Compound & Symmetry & Method & Calculated density [g/cm³] & ΔE vs. competing phases [meV atom⁻¹] & Energy of cohesion [eV/atom] & N(EF) [per eV per atom] \\
\hline
MnGe4Te2 & P-3m1 & r2SCAN+rVV10 & 5.56 & 56 & 3.66 & 0.14 \\